Computed values

Formula & Symmetry & Functional & Result \\
\hline
PdNi3 & R-3m & DFT-PBEsol & cell volume (hexagonal axes, Z = 3) 139.5 Å³; volume per atom 11.62 Å³ \\
TiAu6Ag & C2/m & DFT-PBEsol & unit cell volume 266.9 Å³; number of formula units Z 2 \\